C10H2Cl4F3NO2 (space group P-1) by r2SCAN+rVV10 -> VB1–VB2 splitting 0.00 eV
ordered Cs0.5Rb0.375Na0.125H (space group R-3m) by r2SCAN+rVV10 -> VB1–VB2 splitting 0.13 eV
SrAg6F8 (space group R-3) by r2SCAN -> VB1–VB2 splitting 0.00 eV
HoNa2IO6 (space group P2_1/c) by r2SCAN -> VB1–VB2 splitting 0.00 eV
LuYO4 (space group Cm) by r2SCAN -> VB1–VB2 splitting 0.03 eV
C2H9B3Cl2N4 (space group P-1) by r2SCAN+rVV10 -> VB1–VB2 splitting 0.01 eV
La2CN3Cl (space group Cmmm) by r2SCAN -> VB1–VB2 splitting 0.34 eV
NbHBr6 (space group P-1) by r2SCAN+rVV10 -> VB1–VB2 splitting 0.14 eV
TaCaRbS4 (space group P2_1/m) by r2SCAN+rVV10 -> VB1–VB2 splitting 0.04 eV
RbGeB3O7 (space group Pna21) by r2SCAN -> VB1–VB2 splitting 0.00 eV
Ba2GeAsN (space group P2_1/m) by r2SCAN+rVV10 -> VB1–VB2 splitting 0.41 eV
KSc(SO4)2 (space group P-3m1) by r2SCAN -> VB1–VB2 splitting 0.00 eV
MoMgRa2O6 (space group Fm-3m) by r2SCAN -> VB1–VB2 splitting 0.00 eV
ordered PtSe0.25S0.75 (space group P-4m2) by r2SCAN -> VB1–VB2 splitting 0.00 eV
C12H11BrN2O2S (space group P-1) by r2SCAN+rVV10 -> VB1–VB2 splitting 0.04 eV
Th2CeSr3N6 (space group C2/m) by r2SCAN -> VB1–VB2 splitting 0.01 eV